UIr3B2 (P6/mmm, No. 191), under uniaxial strain of +1.5% in the [0001] direction by PET-OMat-S (machine-learned potential) => lowest optical phonon at the zone centre (negative if imaginary) 57.52 cm⁻¹
CoCrO4H2 (P-3m1, No. 164) by r2SCAN+U => hole mass (in the ab plane) 5.1 m_e
Sc4SeS5 (C2/m, No. 12), S_i, Δμ at the growth limit of lowest defect ΔH_f by r2SCAN with HSE06 band edges (remark: further charges may be stable) => formation energy with Fermi level in mid gap 1.34 eV
Lu3AlC (Pm-3m, No. 221), keeping the Y3AlC lattice by SevenNet-l3i5 (machine-learned potential) => lowest optical phonon at the zone centre (negative if imaginary) 71.05 cm⁻¹
ZnAs6 (Cm, No. 8) by hybrid DFT (HSE06) => calculated least direct gap 0.64 eV, density 4.46 g/cm³, energy above competing phases 61 meV/atom
Na2Cu3Ge4O12 (P-1, No. 2) by r2SCAN+U => field gradient Vzz (Na) -0.86 ×10²¹ V/m², field gradient's asymmetry (Na) 0.86, quadrupole coupling size (Na) 2.16 MHz, highest NQR line (Na) 1.20 MHz
Na2Co(NO3)4 (P21/c, No. 14) by r2SCAN+U => mean Bader charge (Na) 0.91 e, mean Bader charge (Co) 1.45 e, mean Bader charge (N) 0.90 e, mean Bader charge (O) -0.57 e
η-MgZn2 by DFT (r2SCAN) => resistivity rise at 300 K 0.36 % per K, resistivity at 77 K 2.0 μΩ cm, resistivity of 8nm wire along best of three axes at 300 K 27 μΩ cm, current weighted mean free path at 300 K 15 nm, Drude lifetime at 300 K 14 fs, electronic thermal conductivity by Wiedemann Franz at 300 K 60 W/(m K)